DFT results

When the selenium-hydrogen pair (Se_Si–H_i) in diamond cubic Si is calculated with DFT-r2SCAN, the transition level above valence band (+1/0) is 0.76 eV. We ran DFT-HSE06 on B on Si's site next to Zr on Si's site in alpha-quartz SiO2 [P3221] (remark: the host may rearrange around B_Si–Zr_Si(+1)) and found that its transition level above valence band (+1/0) is 0.36 eV and its transition level below conduction band (+1/0) is 7.42 eV. We ran r2SCAN with HSE06 band edges on a missing zinc atom in Ba2ZnSi2O7 [C2/c] and found that its transition level above valence band (+2/+1) is 1.01 eV, its transition level below conduction band (+2/+1) is 4.90 eV, its transition level above valence band (-1/-2) is 2.34 eV and its transition level below conduction band (-1/-2) is 3.57 eV. We ran r2SCAN+rVV10 with HSE06 band edges on substitutional thulium on the cadmium site in ordered CdTe0.75S0.25 [Pmm2] (Wyckoff position 1b at (0, 0.5, 0.06)) (remark: 4f levels left out) and found that its transition level above valence band (+1/0) is 1.33 eV and its transition level below conduction band (+1/0) is 0.02 eV.